{"formula": "Ba2CaFeV2F14", "sg": "C2/c", "xc": "r²SCAN+U", "volume [Å³ per atom]": 13.8}